First-principles data

monoclinic As1 C2 O6 Rb1 (#15) | r²SCAN | unit cell volume: 638.4 Å³ | number of atoms in the cell: 40 | volume per atom: 15.96 Å³
Pd2ZrGa (Fm-3m) | B3LYP | unit cell volume (16 atoms): 274.7 Å³